Computed values

anti-La2O3-type magnesium nitride
functional: HSE06
unit-cell volume (5 atoms): 56.90 Å³
volume per atom: 11.38 Å³

AuCu3-type YSn3 [Pm-3m]
functional: PBEsol
unit-cell volume: 100.2 Å³
number of formula units Z: 1

In3Al2As3Sb2 [R3m]
functional: r²SCAN
unit-cell volume (hexagonal axes): 864.7 Å³
number of formula units Z: 3

IrSF [P3m1]
functional: r2SCAN+D3(BJ)
unit-cell volume (3 atoms): 45.95 Å³

Y3Ga2SnGe (yttrium gallium tin germanide) [Cm]
functional: r²SCAN
unit-cell volume: 327.9 Å³
number of atoms in the cell: 14

CoNiSi4 (cobalt nickel silicide) [P4/mmm]
functional: PBEsol
unit-cell volume: 75.83 Å³
number of formula units Z: 1

ScInAlGaN4 [Imma]
functional: PET-OMat-S (machine-learned potential)
unit-cell volume: 341.8 Å³
number of atoms in the cell: 32

MnCoS2 (manganese cobalt sulfide) [P-3m1]
functional: PBEsol
unit-cell volume (Z = 1): 49.47 Å³